Task: estimate the r²SCAN result for monoclinic hafnium zirconium titanium nitride Hf₂ZrTi₃N₆ [C2/m] (external pressure of 3 GPa).
Answer: volume 10.6 Å³ per atom

Q: What does GGA-PBEsol give for trigonal Si₃C [P3m1] (external pressure of 6 GPa) (remark: doubtful: the cell's symmetry or starting geometry may have kept it from a lower structure)?
A: The volume is 13.7 Å³ per atom.